| Compound | Theory | Remark | n (λ = 633 nm) |
|---|---|---|---|
| amorphous Sn39Zn35Mg26 oxide | r2SCAN with HSE06's shift | a learned potential made the glass | 1.988 |
| amorphous Zn40Sn39Mg21 oxide | r2SCAN with HSE06's shift | a learned potential made the glass | 1.991 |
| amorphous Sn0.66In0.34O1.83 | r2SCAN with HSE06's shift | a learned potential made the glass | 2.100 |
| amorphous Sn0.57Zn0.25In0.18O1.66 | r2SCAN with HSE06's shift | a learned potential made the glass | 2.075 |